{"compound": "Sc₂NiPd₅ intermetallic", "space_group": "Pbam", "method": "r2SCAN", "Sc 3d partial density of states at the Fermi level per eV per Sc atom": 0.35, "Ni 3d partial density of states at the Fermi level per eV per Ni atom": 1.38, "Pd 4d partial density of states at the Fermi level per eV per Pd atom": 0.21}
{"compound": "yttrium gold silicide YAuSi₃", "space_group": "P2/m", "method": "r2SCAN", "Y 4d partial density of states at the Fermi level per eV per Y atom": 0.43, "Au 5d partial density of states at the Fermi level per eV per Au atom": 0.060, "Si 3p partial density of states at the Fermi level per eV per Si atom": 0.18}
{"compound": "NbFeIrPt intermetallic", "space_group": "I-4m2", "method": "r2SCAN", "Nb 4d partial density of states at the Fermi level per eV per Nb atom": 0.59, "Fe 3d partial density of states at the Fermi level per eV per Fe atom": 0.68, "Ir 5d partial density of states at the Fermi level per eV per Ir atom": 0.32, "Pt 5d partial density of states at the Fermi level per eV per Pt atom": 0.15}
{"compound": "YbCuBi intermetallic", "space_group": "P6₃/mmc", "method": "r2SCAN", "Yb 5d partial density of states at the Fermi level per eV per Yb atom": 0.15, "Yb 4f partial density of states at the Fermi level per eV per Yb atom": 0.41, "Cu 3d partial density of states at the Fermi level per eV per Cu atom": 0.027, "Bi 6s partial density of states at the Fermi level per eV per Bi atom": 0.008, "Bi 6p partial density of states at the Fermi level per eV per Bi atom": 0.087}